Mg2NiGa8 (P4/mmm) was studied in r2SCAN, where its nickel 3d density of states at the Fermi energy per eV per nickel atom equals 0.37, its gallium 4s density of states at the Fermi energy per eV per gallium atom equals 0.10 and its gallium 4p density of states at the Fermi energy per eV per gallium atom equals 0.24.

Within r2SCAN, Ag3 Al4 In1 Sr2 (P-4m2, No. 115) is found to have a strontium 4d density of states at the Fermi energy per eV per strontium atom of 0.53, a silver 4d density of states at the Fermi energy per eV per silver atom of 0.067, an indium 5s density of states at the Fermi energy per eV per indium atom of 0.023, an indium 5p density of states at the Fermi energy per eV per indium atom of 0.28 and an aluminum 3p density of states at the Fermi energy per eV per aluminum atom of 0.54.